{"formula": "Hg₃CdS₄(110) surface", "sg": "I4̄2m, no. 121", "case": "top layer HgCdS₂, then Hg₂S₂, from the bulk band edges", "xc": "HSE06 hybrid DFT", "surface electron affinity [eV]": 5.4}
{"formula": "BaZn2V2O8", "sg": "P-3", "case": "(0001) surface, ending in O over Zn, from the bulk band edges", "xc": "r2SCAN meta-GGA", "surface electron affinity [eV]": 4.9}